First-principles data

| formula | symmetry | case | functional | remark | lowest stable charge state q_min [e] |
|---|---|---|---|---|---|
| gallium(III) nitride (GaN) | - | Beᵢ–As_N pair | DFT-HSE06 | the host may rearrange around As_N–Be_i(0); shallow levels aren't counted | 0 |
| hexagonal lanthana | P3̄m1 | Oᵢ center | DFT-HSE06 | shallow levels aren't counted | -2 |